amorphous-SiO2/mostly crystalline HfO2 interface with an oxide layer of Ca and Zr in a 75:25 ratio; r²SCAN (remark: a learned potential made the glass); ΔV_th -0.646 V; thickness increase 2.155 angstrom; energy per cation relative to the crystalline oxide -0.442 eV
amorphous-SiO2/mostly crystalline HfO2 interface with an oxide layer of Dy and Ca in a 75:25 ratio; r²SCAN (remark: a learned potential made the glass); ΔV_th -0.595 V; thickness increase 2.424 angstrom; energy per cation relative to the crystalline oxide -0.190 eV